Calculated properties

Within r2SCAN+rVV10, amorphous tin gallium tungsten oxide (Sn₀.₆Ga₀.₃₁W₀.₀₉O₁.₉₃₅) (remark: a learned potential made the glass) is found to have a vibrational entropy at 300 K of 2.33 k_B per atom and a zero-point energy of 70.6 meV/atom. Within r2SCAN+rVV10, amorphous indium gallium zinc tin oxide (In₀.₄₆Ga₀.₂₄Zn₀.₂Sn₀.₁O₁.₄₅) (remark: a learned potential made the glass) is found to have a vibrational entropy at 300 K of 2.61 k_B per atom and a zero-point energy of 63.2 meV/atom. Co-Ta amorphous alloy (18 at.% Ta, balance Co) was studied in r²SCAN (remark: a learned potential made the glass; some cells are partly ordered), where its vibrational entropy at 300 K equals 3.80 k_B per atom and its zero-point energy equals 34.2 meV/atom. Within r2SCAN+rVV10, amorphous silicon magnesium oxide (Si₀.₅₈Mg₀.₄₂O₁.₅₈) (remark: a learned potential made the glass) is found to have a vibrational entropy at 300 K of 1.77 k_B per atom and a zero-point energy of 93.9 meV/atom. Within r2SCAN+rVV10, a-IGZO (Ga:In:Zn = 55:23:22) (remark: a learned potential made the glass) is found to have a vibrational entropy at 300 K of 2.51 k_B per atom and a zero-point energy of 65.9 meV/atom. Within r2SCAN+rVV10, a-In-Ga-Hf-O (cation ratio In:Ga:Hf = 78:13:9) (remark: a learned potential made the glass) is found to have a vibrational entropy at 300 K of 2.63 k_B per atom and a zero-point energy of 61.8 meV/atom. amorphous hafnium lead silicon oxide (Hf₀.₆₅Pb₀.₂₅Si₀.₁O₁.₇₅) was studied in r2SCAN+rVV10 (remark: a learned potential made the glass), where its vibrational entropy at 300 K equals 2.72 k_B per atom and its zero-point energy equals 65.7 meV/atom. a-S-Sb-As (32 at.% Sb and 28 at.% As, balance S) was studied in r2SCAN+rVV10 (remark: a learned potential made the glass), where its vibrational entropy at 300 K equals 4.58 k_B per atom and its zero-point energy equals 30.3 meV/atom.